According to r²SCAN, MoNi4P (Pnma) has a unit cell volume of 271.0 Å³, a number of formula units Z of 4 and a volume per atom of 11.29 Å³.
At the r²SCAN level, TaMo2WN2 (P4mm) shows a unit cell volume (Z = 1) of 72.78 Å³ and a volume per atom of 12.13 Å³.
According to SevenNet-l3i5 (machine-learned potential), orthorhombic CuZn7 (Fmmm) has a unit cell volume of 462.4 Å³ and a number of formula units Z of 4.
At the PET-MAD-S 1.6 (machine-learned potential) level, trigonal Ca3As2 (P-3m1) (remark: doubtful: it relaxed to a cell whose proportions differ from the given one's by over 8%) shows a unit cell volume (Z = 1) of 142.5 Å³ and a volume per atom of 28.50 Å³.
At the WC level, orthorhombic NiIrMnCr (Pmmm) (remark: not the ground state; doubtful) shows a unit cell volume (Z = 1) of 46.43 Å³.
According to r²SCAN, tetragonal AlTc3Mo2W (P4/mmm) has a unit cell volume of 208.2 Å³, a number of atoms in the cell of 14 and a volume per atom of 14.87 Å³.
According to r2SCAN+U, monoclinic Cr2PbBaO5 (P21/m) has a unit cell volume of 247.0 Å³ and a number of atoms in the cell of 18.
At the BEEF-vdW level, AgCuIn2 (P-6m2) shows a unit cell volume of 83.19 Å³ and a number of formula units Z of 1.